DFT results

compound; space group; case; theory; remark; result
BaIrGa3; Pm-3m; -; r²SCAN; -; compression modulus 85 GPa
PbSnGe2Se4; Pm; H in an interstitial position (H_i); the study of a defect (r²SCAN+rVV10, against HSE06's band edges); -; energy of formation of the defect with the Fermi energy at the gap centre, in the growth limit that favours it 1.20 eV
Yb(OH)2Cl; Pnma; -; r²SCAN+rVV10; without LO-TO splitting; maximum zone-center phonon frequency (no LO-TO splitting) 3700 cm-1
Pt3Bi2S2; I213; -; r²SCAN; -; "Pt 5d partial density of states at the Fermi level per eV per Pt atom 0.12; Bi 6s partial density of states at the Fermi level per eV per Bi atom 0.022; Bi 6p partial density of states at the Fermi level per eV per Bi atom 0.31; S 3p partial density of states at the Fermi level per eV per S atom 0.078"
Fddd Sc2Te3(001) with a P21/m NbSe3(001) overlayer; -; -; r²SCAN+rVV10; this method failed a lab check: work of separation; work of interfacial separation 0.449 J m-2
MgCdS2; P1; -; r²SCAN; -; VB1–VB2 splitting 0.02 eV
TiCr2; Fd-3m; +2.25% shear, axes [001] and [110]; HSE06; -; lowest optical phonon frequency at Γ (imaginary shown as negative) 241.3 cm-1
SrYAuSe3; P21/m; holes; r²SCAN with spin–orbit coupling; The undoped crystal's own electrons and holes change the coefficient by 10 μV/K or more up to 10¹⁹ per cm³ at 600 K and up to 10¹⁹ at 900 K, and the second set's often at heavier doping and lower temperature too. Those values, of which some even have their sign reversed, hang on the gap, and on giving electrons and holes the same relaxation time. r2SCAN usually makes a gap too narrow. HSE06 gives these bands a gap of 0.91 eV; "S (600 K, doping 1e+18 cm⁻³) 70 μV/K; S (600 K, doping 1e+19 cm⁻³) 374 μV/K; S (600 K, doping 1e+20 cm⁻³) 204 μV/K; S (600 K, doping 1e+21 cm⁻³) 36 μV/K"
ZnGeP2; P-4m2; -; r²SCAN; -; "maximum longitudinal piezoelectric coefficient e33* 0.11 C/m2; maximum longitudinal piezoelectric strain constant 0.8 pC/N; largest piezoelectric shear constant d 2.1 pC/N; magnitude of the hydrostatic piezoelectric strain constant 0.0 pC/N; maximum longitudinal piezoelectric voltage coefficient g33* 7.2 mV m/N; maximum thickness-mode electromechanical coupling coefficient k_t² 0.1 %"
Mg2In2S3Te2; P-3m1; -; HSE12; -; calculated energy band gap 2.26 eV
Rh2CoGa; Fm-3m; -; r²SCAN; -; "ρ 10.60 g/cc; energy above the lowest-energy combination of other phases 24 meV/atom; energy of cohesion 4.98 eV per atom"
NiGeTeO6; P-31c; -; r²SCAN+U; -; valence-band separation Ev1 − Ev2 within the VBM spin channel 0.11 eV
ZrO2; Pnma; absolute temperature 300 K; r²SCAN; -; "wavenumber below which modes carry 50% of the heat in a polycrystal with 100 nm grains 121 cm-1; wavenumber below which modes carry 90% of the heat in a polycrystal with 100 nm grains 342 cm-1"
(0001) CaNi3 surface; R-3m; -; r²SCAN; -; WF 2.74 eV
Be2Si2As3P; C2; (100) surface, ending in half a plane of As over BeSi, from the bulk band edges; HSE06; -; surface ionization energy 5.91 eV
Na3MoF7; Cm; -; r²SCAN+U; -; "valence-band effective DOS at 300 K 2e+21 per cm³; valence-band separation Ev1 − Ev2 within the VBM spin channel 0.00 eV; E_VBM − E_VBM(opposite spin) 2.13 eV"